Calculated properties

formula & symmetry & theory & Pugh's ductility index (B/G) & compressional wave velocity [km s⁻¹] & transverse speed of sound [km s⁻¹] & mean sound velocity v_m [km s⁻¹] & Debye temperature T_D [K] & lower limit of lattice thermal conductivity [W/(m·K)] \\
\hline
tritin octafluoride (Sn3F8) & No. 14 & r²SCAN+rVV10 & 1.78 & 3.32 & 1.88 & 2.09 & 252 & 0.65 \\